DFT results

## Ge2SiC (Pmm2, orthorhombic)
optPBE-vdW results
remark: doubtful: the k-mesh, or the interpolation on it, may be too coarse
unit cell volume: 66.31 Å³
number of atoms in the cell: 4

## half-Heusler CoZrAs
WC results
unit cell volume: 192.8 Å³
number of atoms in the cell: 12

## ZnCdTe2 (P3m1, trigonal)
MACE-MPA-0 (machine-learned potential) results
unit cell volume: 133.0 Å³
number of formula units Z: 1
volume per atom: 33.24 Å³

## BiSb3Nb4O16 (P1, triclinic)
HSE results
remark: doubtful: the cell isn't fully relaxed
unit cell volume: 338.3 Å³
number of formula units Z: 1
volume per atom: 14.10 Å³